We ran PET-OMAD-S (machine-learned potential) on VTaC2 [P-6] and found that its volume of the conventional unit cell is 131.6 Å³ and its number of formula units Z is 3.
We ran PBEsol on UMo2 [Cmcm] and found that its volume of the conventional unit cell (Z = 8) is 428.6 Å³.
When CsKAg2O4 [C2] is calculated with HSE06, the volume of the conventional unit cell is 376.5 Å³ and the number of formula units Z is 2.
When InScAl2N4 [I-4m2] is calculated with PBEsol, the volume of the conventional unit cell is 163.3 Å³, the number of formula units Z is 2 and the volume per atom is 10.21 Å³.
When AgInAu2Sn2 [R3m] is calculated with r2SCAN, the volume of the conventional unit cell (hexagonal axes, Z = 3) is 418.7 Å³.
When SrMo2O2(P2O7)2 [P21/c] is calculated with r2SCAN, the volume of the conventional unit cell (46 atoms) is 587.4 Å³.
We ran r2SCAN on Sr2Pd6GeBi [C2/m] and found that its volume of the conventional unit cell is 446.4 Å³ and its number of formula units Z is 2.
When Pb3SO6 [Cmcm] is calculated with rev-vdW-DF2, the volume of the conventional unit cell is 724.2 Å³ and the number of atoms in the cell is 40.
We ran GFN1-xTB (tight binding) on AgI [Fm-3m] and found that its volume of the conventional unit cell is 231.4 Å³ and its number of atoms in the cell is 8.
When Ag2MgSiSe4 [Pc] is calculated with r2SCAN, the volume of the conventional unit cell is 402.6 Å³, the number of formula units Z is 2 and the volume per atom is 25.16 Å³.
We ran HSE06 on Ti3Pt2Si [P4/mmm] and found that its volume of the conventional unit cell (Z = 1) is 88.90 Å³.
When ScW [P4/mmm] is calculated with r2SCAN, the volume of the conventional unit cell (2 atoms) is 37.90 Å³.
We ran PET-OMat-S (machine-learned potential) on Ti3Cu2 [I4/mmm] and found that its volume of the conventional unit cell (Z = 2) is 149.3 Å³.
We ran PBEsol on MgSb4 [P21/c] and found that its volume of the conventional unit cell (10 atoms) is 308.7 Å³ and its volume per atom is 30.87 Å³.
We ran PBE on Be8ErV4 [I4/mmm] and found that its volume of the conventional unit cell is 320.8 Å³ and its number of formula units Z is 2.
We ran PET-OMAD-S (machine-learned potential) on MgZnGe2As4 [I-4] and found that its volume of the conventional unit cell is 376.6 Å³ and its number of formula units Z is 2.
We ran HSE06 on MgSnH6 [P312] and found that its volume of the conventional unit cell is 83.22 Å³ and its number of formula units Z is 1.
When half-Heusler ScRhTe is calculated with OFR2, the volume of the conventional unit cell is 243.5 Å³ and the number of formula units Z is 4.
When Ti2NbW3N6 [R3] is calculated with r2SCAN, the volume of the conventional unit cell (hexagonal axes) is 360.0 Å³ and the number of atoms in the cell is 36.
We ran r2SCAN on Ga6Si5 [R-3c] and found that its volume of the conventional unit cell (hexagonal axes, Z = 6) is 1246 Å³.
We ran r2SCAN on CuAlSi2P4 [Pmn21] and found that its volume of the conventional unit cell (Z = 2) is 295.5 Å³.
When HfCuPd3Zn [R3m] is calculated with HSE06, the volume of the conventional unit cell (hexagonal axes) is 283.5 Å³, the number of atoms in the cell is 18 and the volume per atom is 15.75 Å³.
We ran PBE0 on takedaite (Ca3(BO3)2) and found that its volume of the conventional unit cell (hexagonal axes) is 766.3 Å³ and its number of atoms in the cell is 66.
We ran HSE06 on Mg4Pt2PdZn [R-3m] and found that its volume of the conventional unit cell (hexagonal axes, Z = 3) is 384.6 Å³.